Calculated properties

When N on S's site in NdPS (Pnma) (site 4c at 0.01 0.25 0.32, in the growth that favours it most) is calculated with r²SCAN with HSE06 band edges (remark: further charges may be stable), the formation energy with Fermi level in mid gap is 2.52 eV.
When F substituting for Te (FTe) in LiO2Rb5Te (P4/mmm, no. 123) (in the growth that favours it most) is calculated with r²SCAN+rVV10 with HSE06 band edges (remark: further charges may be stable), the formation energy with Fermi level in mid gap is 0.38 eV.